1. alpha-quartz silicon dioxide (space group P3_221), Al–Hf complex (AlSi–HfSi): HSE06 hybrid DFT (remark: the host may rearrange around Al_Si–Hf_Si(+1)) total magnetic moment in charge state +1 2 Bohr magnetons
2. Zn4SSe2Te (space group Pmm2), +2.4% shear strain between [100] and [010]: r2SCAN meta-GGA lowest zone-centre optic mode frequency (negative when imaginary) 53.24 1/cm
3. Fe1 Mg5 Y3 (space group P-62m): DFT (PBEsol) (remark: not the ground state) near-Fermi-level density of states (DOS, window half-width ≈ 0.2 eV) 1.222 states/eV per atom, DOS spin polarization near EF -18.73 %, highest spin moment of any atom 2.187 Bohr magnetons, E_MCA (positive: easy axis, negative: easy plane) 0.051 meV/atom, magnetocrystalline anisotropy energy per unit volume (positive values favor an easy axis) 0.342 MJ/m³, mL (most magnetic element) 0.139 Bohr magnetons
4. As4 Ba2 Cd2 U1 (space group C2/m): r2SCAN+rVV10 mean Bader basin volume V_Bader of Ba 28.1 Å³, mean Bader basin volume V_Bader of U 22.1 Å³, mean Bader basin volume V_Bader of Cd 20.2 Å³, mean Bader basin volume V_Bader of As 32.6 Å³
5. Co1 S2 Ti6 (space group P-62m): r2SCAN meta-GGA shear modulus μ 90.6 GPa, Young's modulus 228 GPa, Poisson coefficient 0.26, density ρ 5.27 g cm⁻³, hydrostatic bulk modulus 158 GPa, Ranganathan–Ostoja-Starzewski anisotropy index 0.03
6. Ga1 La2 N3 (space group C2/c): r2SCAN meta-GGA RMS atomic displacement (La, a axis, 298 K) 0.083 Å, root-mean-square displacement of lanthanum atoms along b at 298 K 0.068 Å, r.m.s. amplitude of thermal vibration of La along the c-axis at T = 298 K 0.070 Å, RMS atomic displacement (Ga, a axis, 298 K) 0.067 Å, root-mean-square displacement of gallium atoms along b at 298 K 0.063 Å, r.m.s. amplitude of thermal vibration of Ga along the c-axis at T = 298 K 0.061 Å
7. Au2 Cu1 Pd1 (space group P4/mmm): r2SCAN meta-GGA imaginary part of the interband dielectric function at 0.5 eV 21, imaginary part of the interband dielectric function at 0.75 eV 14, imaginary part of the interband dielectric function at 1 eV 12, imaginary part of the interband dielectric function at 1.25 eV 17, imaginary part of the interband dielectric function at 1.5 eV 19, imaginary part of the interband dielectric function at 2 eV 15
8. epitaxial SrTiO3 on top of Ge(001), with 0 added O atoms: r2SCAN+rVV10 (remark: it rests on a soft mode; an idealized interface; not checked against measurements) inverse interfacial capacitance density in the static limit 8.9 m²/F, additional equivalent oxide thickness (EOT) including ionic relaxation 3.1 Å